| compound | symmetry | functional | result |
|---|---|---|---|
| BaZr$_4$Tc$_3$As | P4/nmm, No. 129 | DFT (r2SCAN) | unit cell volume 430.6 Å³; number of atoms in the cell 18 |
| Ca$_6$MgCd$_3$In$_2$ | I4mm, No. 107 | SevenNet-l3i5 (machine-learned potential) | unit cell volume (24 atoms) 698.0 Å³; volume per atom 29.08 Å³ |